Computed values

At the DFT (r2SCAN) level, Pt₃Cu₂B [P4₃32] shows a volume of the conventional unit cell of 309.4 Å³ and a number of formula units Z of 4.

According to DFT (r2SCAN), Li₅Br₄Cl [P3m1] has a volume of the conventional unit cell of 481.8 Å³ and a number of atoms in the cell of 20.

According to DFT (r2SCAN), SrY₂S₄ [Pnma] has a volume of the conventional unit cell (28 atoms) of 689.6 Å³ and a volume per atom of 24.63 Å³.

According to DFT (r2SCAN), BaSrGeSe₄ [Pm] has a volume of the conventional unit cell (Z = 2) of 424.6 Å³.

At the DFT (r2SCAN) level, CdGeTeO6 [P-31m] shows a volume of the conventional unit cell of 228.2 Å³ and a number of atoms in the cell of 18.

At the hybrid DFT (HSE06) level, NbVO₅ [P2₁/m] shows a volume of the conventional unit cell (Z = 2) of 183.5 Å³ and a volume per atom of 13.11 Å³.

At the PET-OMAD-S (machine-learned potential) level, dialuminum triselenide [R3] shows a volume of the conventional unit cell (hexagonal axes, Z = 6) of 729.4 Å³.

At the r2SCAN+rVV10 level, Ag₃AsSe₄ [Pmn2₁] shows a volume of the conventional unit cell (16 atoms) of 393.4 Å³.